Calculated properties

crystal, space group, theory, energy given off on taking up solid Cu [eV per Cu atom], mass that the first step takes up as Cu [%]
CsScHf3Zr8N16, R-3m, DFT-r2SCAN, 0.00, 0.0